First-principles data

compound & symmetry & system & functional & remark & binding energy for EF at the CBM (energy cost of separating the pair) [eV] \\
\hline
monoclinic HfO2 & P2_1/c & carbon–tin defect pair (C_O–Sn_Hf) & HSE & some electrons of C_O–Sn_Hf(-4) may be the host's own & -1.11 \\